{"compound": "ZrNi2Si2", "space_group": "Fmmm", "method": "PBEsol+DMFT", "Sommerfeld coefficient γ [mJ/(mol K²)]": 6.255}
{"compound": "orthorhombic HfTiTa₂Si₂", "space_group": "Fmm2", "method": "PBEsol+DMFT", "Sommerfeld coefficient γ [mJ/(mol K²)]": 6.822}
{"compound": "orthorhombic ZrV₂WN₂", "space_group": "Pmma", "method": "PBEsol+DMFT", "Sommerfeld coefficient γ [mJ/(mol K²)]": 7.374}
{"compound": "trigonal V₂Sn₃Se₁₀", "space_group": "P3̄m1", "method": "PBEsol+DMFT", "Sommerfeld coefficient γ [mJ/(mol K²)]": 95.03}